First-principles data

Crystal; Symmetry; Method; Result
Ba2Pt4Sb2S; P-3m1; DFT (PBEsol); "cell volume 213.2 Å³; number of atoms in the cell 9; volume per atom 23.69 Å³"
Ta-Au-Al compound TaAuAl; #189; r2SCAN+rVV10; "volume of the unit cell 150.2 Å³; number of atoms in the cell 9"
gallium aluminum antimonide (Ga4AlSb5); #160; DFT (PBE); "conventional cell volume (hexagonal axes) 901.8 Å³; number of formula units Z 3"
barium indium germanide (BaInGe); #12; DFT (PBEsol); "cell volume V 341.2 Å³; number of atoms in the cell 12"
barium lead zirconium oxide (BaPbZr2O6); #44; MACE-MPA-0+D3(BJ) (machine-learned potential); "unit-cell volume (20 atoms) 295.8 Å³; volume per atom 14.79 Å³"
nickel; #225; SevenNet-0 (machine-learned potential); volume of the unit cell (4 atoms) 43.04 Å³
C6H5IN2; P-1; rVV10; cell volume (28 atoms) 368.4 Å³
zinc cobalt gallium nitride (Zn2CoGaN); #123; PET-OMat-S (machine-learned potential); cell volume (5 atoms) 67.36 Å³
SrRh6SiBi3; #187; r2SCAN meta-GGA; "volume of the conventional unit cell 203.6 Å³; number of atoms in the cell 11"
barium sulfate; #180; r2SCAN meta-GGA; "unit cell volume 350.3 Å³; number of atoms in the cell 18"
lanthanum tantalum nitride (La4TaN5); #79; r2SCAN meta-GGA; "volume of the unit cell 336.2 Å³; number of atoms in the cell 20; volume per atom 16.81 Å³"
C4H4O2N4; #69; HSE06+D3; unit cell volume (Z = 4) 520.2 Å³
barium lead vanadium oxide (BaPbVO4); #63; r2SCAN meta-GGA; "cell volume 399.0 Å³; number of formula units Z 4"
AlGaTeSe2; #8; HSE06+D3(BJ); cell volume V (10 atoms) 237.6 Å³
Sr4TeS3; #221; DFT (PBEsol); "unit cell volume 234.4 Å³; number of formula units Z 1; volume per atom 29.30 Å³"
copper aluminum ditelluride; #6; r2SCAN+D3(BJ)-ATM+SOC; conventional cell volume (4 atoms) 106.2 Å³